With HSE06, we obtain for CdZn2HgSSe3 (space group No. 8) a highest zone-center phonon frequency of the computed cell of 268.9 1/cm and a ΔE_mix vs. Cm HgZn3SSe3 and Cm HgCd3SSe3 of 7.269 meV atom⁻¹.

Calculations on CdSb2 (space group No. 33) with HSE06 yield a highest zone-center phonon frequency of the computed cell of 186.3 1/cm.